Computed values

When Ag1 Al2 Na1 S4 in Pc is calculated with HSEsol, the total magnetic moment is 0.00 μB/formula unit. When N20 Nb15 Ru1 in Cm is calculated with r²SCAN, the total moment μ_tot is 0.00 μB per formula unit. We ran HSE on B2 Fe2 Mn1 in P4/mbm and found that its total spin moment per formula unit is 7.57 μB. We ran r²SCAN on Ba1 Cu4 Sc1 in P6/mmm and found that its magnetic moment per formula unit is 0.00 μB. When dicopper selenide in P2_1/c is calculated with r²SCAN, the total spin moment is 0.00 μB/formula unit. When MgZnSnO4 in Imma is calculated with r²SCAN, the total spin moment per formula unit is 0.00 μB. We ran r²SCAN on SrPt2Al3 in P6/mmm and found that its magnetic moment is 0.00 μB/formula unit. When indium monoantimonide in Pa-3 is calculated with r2SCAN+rVV10, the magnetic moment is 0.00 μB per formula unit. We ran r²SCAN on Ca2PI in R-3m and found that its magnetic moment is 0.00 μB/formula unit. We ran r²SCAN on Ba1 K2 O7 Ta2 in I4mm and found that its magnetic moment is 0.00 μB/formula unit. When Fe1 Ga1 Rh2 in Cmcm is calculated with r²SCAN (remark: the magnetic order is undecided), the magnetic moment is 4.33 μB/formula unit. We ran r²SCAN on In1 Te4 Zr2 in P2/m and found that its net magnetic moment is 0.00 μB per formula unit. When Ga9 Ge1 La4 in Amm2 is calculated with GGA-PBEsol, the magnetic moment per formula unit is 0.00 μB. When Co8 Nb3 Ti1 in P-4m2 is calculated with PBE+rVV10L (remark: another spin order may be lower), the net moment is 2.43 μB/formula unit. When Be1 Si1 U2 in Pmn2_1 is calculated with r²SCAN, the magnetic moment is 0.00 μB/formula unit. When Fe3 Ru1 Ta4 in P4/mmm is calculated with mBEEF, the magnetic moment is 3.97 μB per formula unit.